DFT results

Q: What does vdW-DF3-opt1 give for Y9Al3SO2 (P-3m1)?
A: The unit cell volume is 333.9 Å³ and the number of formula units Z is 1.

Q: What does r²SCAN give for PdCu2Sn (P-6m2)?
A: The unit cell volume is 66.96 Å³ and the number of atoms in the cell is 4.

Task: estimate the r²SCAN result for TlYSe$_{2}$ (I4/mcm).
Answer: unit cell volume (Z = 4) 482.3 Å³

Task: estimate the PET-OMat-S (machine-learned potential) result for RuNiGe4 (R-3m).
Answer: unit cell volume (hexagonal axes, 18 atoms) 298.3 Å³ and volume per atom 16.57 Å³

Q: What does HSE give for Cd$_{6}$TeSe$_{5}$ (Cm)?
A: The unit cell volume (Z = 2) is 720.0 Å³ and the volume per atom is 30.00 Å³.

Q: What does rVV10 give for Ta$_{2}$MoN$_{3}$ (P$\bar{6}$)?
A: The unit cell volume (6 atoms) is 69.68 Å³.

Q: What does PET-OMAD-S (machine-learned potential) give for NbMo$_{8}$ (I4/mmm)?
A: The unit cell volume (18 atoms) is 279.9 Å³.

Task: estimate the GGA-PBEsol result for Li$_{8}$VO$_{6}$ (R$\bar{3}$).
Answer: unit cell volume (hexagonal axes) 361.6 Å³ and number of formula units Z 3

Task: estimate the r²SCAN result for hexagonal Laves phase HfFe$_{2}$.
Answer: unit cell volume (12 atoms) 174.4 Å³

Q: What does r²SCAN give for the titanium zinc boride Ti3ZnB4 (Pmmm, no. 47)?
A: The unit cell volume is 80.96 Å³, the number of atoms in the cell is 8 and the volume per atom is 10.12 Å³.

Task: estimate the HSE06+D3(BJ) result for Ti2SSeTe2 (P3m1).
Answer: unit cell volume (12 atoms) 262.9 Å³ and volume per atom 21.90 Å³

Task: estimate the GGA-PBE result for cobalt triphosphide (CoP$_{3}$) (Im$\bar{3}$).
Answer: unit cell volume (32 atoms) 460.8 Å³ and volume per atom 14.40 Å³

Task: estimate the r²SCAN result for Y$_{2}$Pt$_{3}$PdCd$_{2}$ (P3m1).
Answer: unit cell volume (Z = 1) 160.3 Å³

Q: What does GGA-PBEsol give for zinc-blende cadmium(II) sulfide (F$\bar{4}$3m)?
A: The unit cell volume is 197.6 Å³ and the number of atoms in the cell is 8.

Q: What does r²SCAN give for CaNiRuB2 (Fdd2)?
A: The unit cell volume is 535.2 Å³, the number of atoms in the cell is 40 and the volume per atom is 13.38 Å³.

Task: estimate the GGA-PBEsol result for L12 Ni$_{3}$Fe (Pm$\bar{3}$m).
Answer: unit cell volume 42.44 Å³, number of atoms in the cell 4 and volume per atom 10.61 Å³